{"compound": "Ga3As2Sb", "space_group": "P3m1", "method": "PET-MAD-S 1.6+D3(BJ) (machine-learned potential)", "volume of the conventional unit cell [Å³]": 146.4, "number of atoms in the cell": 6}
{"compound": "Ac2BaO4", "space_group": "I-42d", "method": "DFT-PBE", "volume of the conventional unit cell (28 atoms) [Å³]": 503.4}
{"compound": "SiHBr3", "space_group": "P63", "method": "DFT (LDA)", "volume of the conventional unit cell (Z = 2) [Å³]": 260.8}
{"compound": "MoSe2", "space_group": "Cm", "method": "PBE+D3(BJ)", "volume of the conventional unit cell (6 atoms) [Å³]": 118.2, "volume per atom [Å³]": 19.70}
{"compound": "KNaHI", "space_group": "P4mm", "method": "DFT-PBE", "volume of the conventional unit cell [Å³]": 131.4, "number of formula units Z": 1, "volume per atom [Å³]": 32.85}
{"compound": "Rb2GeF2Cl4", "space_group": "I4/mmm", "method": "DFT (LDA)", "volume of the conventional unit cell (Z = 2) [Å³]": 401.0}
{"compound": "Ru4LaCaGe4", "space_group": "P4/mmm", "method": "DFT-PBEsol", "volume of the conventional unit cell (Z = 1) [Å³]": 180.7}
{"compound": "ZnMg3STe3", "space_group": "R3m", "method": "DFT-r2SCAN", "volume of the conventional unit cell (hexagonal axes) [Å³]": 707.4, "number of formula units Z": 3, "volume per atom [Å³]": 29.48}
{"compound": "InRhDy", "space_group": "P-62m", "method": "r2SCAN+rVV10", "volume of the conventional unit cell (Z = 3) [Å³]": 185.8, "volume per atom [Å³]": 20.65}
{"compound": "RuIrSr4", "space_group": "P4/mmm", "method": "DFT-r2SCAN", "volume of the conventional unit cell (Z = 1) [Å³]": 188.4}
{"compound": "Zn3S2Se", "space_group": "P3m1", "method": "DFT-PBEsol", "volume of the conventional unit cell (Z = 2) [Å³]": 242.4}
{"compound": "Ge(SO4)2", "space_group": "C2/c", "method": "r2SCAN+rVV10", "volume of the conventional unit cell (Z = 4) [Å³]": 564.5}
{"compound": "NiCo2Fe", "space_group": "Fm-3m", "method": "DFT-r2SCAN", "volume of the conventional unit cell [Å³]": 177.4, "number of atoms in the cell": 16}
{"compound": "WSi2", "space_group": "P6/mmm", "method": "DFT-PBEsol", "volume of the conventional unit cell (Z = 1) [Å³]": 41.42}
{"compound": "Al9Mo2Ti", "space_group": "Fmmm", "method": "HISS", "volume of the conventional unit cell (48 atoms) [Å³]": 712.8, "volume per atom [Å³]": 14.85}
{"compound": "Re4Zr9O3", "space_group": "P63/mmc", "method": "DFT-r2SCAN", "volume of the conventional unit cell [Å³]": 539.2, "number of atoms in the cell": 32}
{"compound": "Nb2CN", "space_group": "Imm2", "method": "r2SCAN+SOC", "volume of the conventional unit cell (8 atoms) [Å³]": 89.41}
{"compound": "Be4RbAs3", "space_group": "P4/mmm", "method": "DFT-PBEsol", "volume of the conventional unit cell [Å³]": 140.9, "number of formula units Z": 1}
{"compound": "NbWS4", "space_group": "P-6m2", "method": "PBE+D3(BJ)", "volume of the conventional unit cell (Z = 1) [Å³]": 108.0}
{"compound": "Zn2AgY3", "space_group": "P4/mmm", "method": "DFT (LDA)", "volume of the conventional unit cell (Z = 1) [Å³]": 127.5, "volume per atom [Å³]": 21.26}
{"compound": "MoCuMn2O6", "space_group": "R3", "method": "MACE-MPA-0 (machine-learned potential)", "volume of the conventional unit cell (hexagonal axes) [Å³]": 369.1, "number of atoms in the cell": 30}
{"compound": "MgBaS2O8", "space_group": "P-3m1", "method": "DFT-PBEsol", "volume of the conventional unit cell (Z = 1) [Å³]": 167.9}
{"compound": "AlInP2", "space_group": "P3m1", "method": "GFN1-xTB (tight binding)", "volume of the conventional unit cell [Å³]": 95.25, "number of formula units Z": 1}
{"compound": "Mn2NaAs2", "space_group": "P-3m1", "method": "DFT-r2SCAN", "volume of the conventional unit cell (5 atoms) [Å³]": 106.6}